Calculations on a nearest-neighbor N_C–N_C pair in 4H-carborundum with DFT-HSE06 yield an E_b for (N_C-N_C)⁺² from N_C⁺¹ + N_C⁺¹ (isolated defects minus complex) of -0.48 eV and an E_b for (N_C-N_C)⁰ from N_C⁺¹ + N_C⁺¹ + 2 e⁻ (isolated defects minus complex) of 0.15 eV.

Calculations on a nearest-neighbor C_O–As_Si pair in alpha-quartz silicon(IV) oxide [P3₂21] with PBE0 (remark: As_Si–C_O can rearrange into a lower defect) yield an E_b for (As_Si-C_O)⁰ from As_Si⁰ + C_O⁰ (isolated defects minus complex) of 3.35 eV and an E_b for (As_Si-C_O)⁻¹ from As_Si⁻¹ + C_O⁰ (isolated defects minus complex) of 2.41 eV.

Calculations on a nearest-neighbor Mg_B–C_B pair in hexagonal boron nitride with PBE0 (remark: C_B–Mg_B(-2) has rearranged away from the named sites) yield an E_b for (C_B-Mg_B)⁻² from C_B⁻¹ + Mg_B⁻¹ (isolated defects minus complex) of 0.99 eV.

Calculations on a nearest-neighbor Vac_O–F_O pair in m-hafnium(IV) oxide with DFT-HSE06 yield an E_b for Fermi level at the host's own trapped hole's level (isolated defects minus complex) of -0.38 eV, an E_b for E_F at midgap (isolated defects minus complex) of -0.38 eV, an E_b for E_F at the CBM (isolated defects minus complex) of 0.50 eV and an E_b for neutral defects (isolated defects minus complex) of 0.54 eV.

Calculations on a nearest-neighbor B_Al–B_Al pair in AlN (aluminium nitride) with PBE0 yield an E_b for (B_Al-B_Al)⁺¹ from B_Al⁰ + B_Al⁺¹ (isolated defects minus complex) of 0.68 eV and an E_b for (B_Al-B_Al)⁰ from B_Al⁰ + B_Al⁰ (isolated defects minus complex) of -0.11 eV.